DFT results

Cu1 O12 P2 Rb2 V2 (P21/c) by r²SCAN -> isochoric heat capacity CV at T = 50 K 84 J/(mol K), isochoric heat capacity CV at T = 100 K 165 J/(mol K), isochoric heat capacity CV at T = 200 K 270 J/(mol K), isochoric heat capacity CV at T = 298 K 331 J/(mol K), isochoric heat capacity CV at T = 600 K 418 J/(mol K), isochoric heat capacity CV at T = 1000 K 450 J/(mol K)
Se6 Sn5 (C2/m) by r2SCAN+rVV10 -> isochoric heat capacity CV at T = 50 K 154 J/(mol K), isochoric heat capacity CV at T = 100 K 232 J/(mol K), isochoric heat capacity CV at T = 200 K 263 J/(mol K), isochoric heat capacity CV at T = 298 K 270 J/(mol K), isochoric heat capacity CV at T = 600 K 273 J/(mol K), isochoric heat capacity CV at T = 1000 K 274 J/(mol K)
Cs2 Mn1 O7 P2 (Pnma) by r2SCAN+U -> isochoric heat capacity CV at T = 50 K 72 J/(mol K), isochoric heat capacity CV at T = 100 K 120 J/(mol K), isochoric heat capacity CV at T = 200 K 178 J/(mol K), isochoric heat capacity CV at T = 298 K 212 J/(mol K), isochoric heat capacity CV at T = 600 K 264 J/(mol K), isochoric heat capacity CV at T = 1000 K 284 J/(mol K)
Al2TeS4 (I4/m) by r²SCAN -> isochoric heat capacity CV at T = 50 K 37.8 J/(mol K), isochoric heat capacity CV at T = 100 K 81.9 J/(mol K), isochoric heat capacity CV at T = 200 K 130.9 J/(mol K), isochoric heat capacity CV at T = 298 K 151.2 J/(mol K), isochoric heat capacity CV at T = 600 K 168.0 J/(mol K), isochoric heat capacity CV at T = 1000 K 172.2 J/(mol K)